{"compound": "CsRbK2ZnAs2", "space_group": "R3m, No. 160", "method": "HSE06", "softest optical mode frequency at q = 0 (negative if unstable) [1/cm]": 29.16}
{"compound": "Mg2CdSeS2", "space_group": "Cmc21, No. 36", "system": "selenium vacancy", "method": "HSE06", "(0/2+) transition level above the valence band [eV]": 1.80, "(0/2+) transition level below the conduction band [eV]": 1.64}
{"compound": "TaZnGa2", "space_group": "P4/mmm, No. 123", "method": "r²SCAN", "mean interband ε″ (800–2500 nm)": 28}
{"compound": "Ag2CrF5", "space_group": "Immm, No. 71", "method": "r²SCAN+U", "remark": "without LO-TO splitting", "highest optical phonon frequency at Γ [1/cm]": 541}
{"compound": "Ir2P/AlN(10-10) contact", "method": "r²SCAN", "interfacial energy γ [J/m^2]": 1.62}
{"compound": "Bi2CuPtO6", "space_group": "P21/c, No. 14", "method": "r²SCAN", "B/G": 2.13, "P-wave velocity V_P [km/s]": 3.62, "transverse sound velocity [km/s]": 1.94, "Debye velocity [km/s]": 2.17, "Debye temperature [K]": 274, "minimal lattice thermal conductivity (k_min) [W m⁻¹ K⁻¹]": 0.75}
{"compound": "Mn6FePt", "space_group": "P4/mmm, No. 123", "method": "r²SCAN", "ratio of absorption cross-section to particle volume for a small sphere suspended in water at wavelengths of 400 to 700 nm [μm²/μm³]": 11, "ratio of absorption cross-section to particle volume for a small sphere suspended in water at wavelengths of 700 to 1350 nm [μm²/μm³]": 4.5}
{"compound": "RbCdIrBr4Cl2", "space_group": "C2, No. 5", "system": "biaxially strained by +2.4% in the (100) plane", "method": "r²SCAN", "static k value": 6}